formula & symmetry & method & result \\
\hline
Zr2InC MAX phase & P63/mmc & GGA-PBEsol & cell volume (8 atoms) 143.4 Å³ \\
Pb2Lu2Bi4O11 & Cm & r²SCAN+U & unit cell volume 629.3 Å³; number of atoms in the cell 38 \\